DFT results

- CaGe4O9 in C2: r2SCAN unit-cell volume 340.8 Å³, number of formula units Z 2
- iron(II) fluoride (FeF2) in Pbca: PBE unit-cell volume (12 atoms) 139.4 Å³
- BaGa2Sn2Sr in P4mm: BEEF-vdW unit-cell volume 193.1 Å³, number of formula units Z 1
- CrNi3 in P-6m2: SevenNet-l3i5 (machine-learned potential) unit-cell volume (4 atoms) 44.06 Å³, volume per atom 11.02 Å³
- BiKO6Pt2 in C2/m: r2SCAN+rVV10 unit-cell volume 340.4 Å³, number of atoms in the cell 20
- AgCuO in P4322: PET-MAD-S 1.6 (machine-learned potential) unit-cell volume (12 atoms) 184.8 Å³, volume per atom 15.40 Å³
- Co2Ge2Ti3Zr in Pm: r2SCAN unit-cell volume (8 atoms) 124.0 Å³
- Mo2O7W in P212121: r2SCAN+rVV10 unit-cell volume (Z = 4) 450.8 Å³
- 1T-zirconium ditelluride: r2SCAN+D3(BJ) unit-cell volume (Z = 1) 92.19 Å³, volume per atom 30.73 Å³
- BCsNa2O3 in Pmmn: r2SCAN unit-cell volume (14 atoms) 201.0 Å³, volume per atom 14.36 Å³
- Ca3GeO in Imma: MACE-MPA-0 (machine-learned potential) unit-cell volume (Z = 4) 434.5 Å³
- GeLi3 in Fm-3m: WC unit-cell volume (Z = 4) 240.8 Å³
- NiSiYb2 in Amm2: r2SCAN unit-cell volume 169.7 Å³, number of atoms in the cell 8, volume per atom 21.21 Å³
- Ti4FeCo3 in P4/mmm: PBEsol unit-cell volume 100.8 Å³, number of atoms in the cell 8
- SSeSn2 in R-3m: PBE unit-cell volume (hexagonal axes) 315.9 Å³, number of formula units Z 3
- Ac3LiO9Ti2 in P-3m1: r2SCAN unit-cell volume (15 atoms) 187.2 Å³